## PbGaAlTe4 in P4/nbm, #125
DFT-LDA results
unit cell volume: 425.0 Å³
number of formula units Z: 2